First-principles data

La6Au5Ge (Immm) by r2SCAN meta-GGA → electrons per atom (filled shells, La 5d) 2.2, band centre from the Fermi level (filled shells, La 5d) -2.43 eV, electrons per atom (filled shells, La 4f) 0.2, band centre from the Fermi level (filled shells, La 4f) -1.93 eV, electrons per atom (filled shells, Au 5d) 9.6, band centre from the Fermi level (filled shells, Au 5d) -4.87 eV
CaRh<sub>6</sub>P<sub>4</sub> (No. 187) by r2SCAN meta-GGA → electrons per atom (filled shells, Rh 4d) 8.3, band centre from the Fermi level (filled shells, Rh 4d) -3.33 eV, electrons per atom (filled shells, P 3p) 3.5, band centre from the Fermi level (filled shells, P 3p) -5.34 eV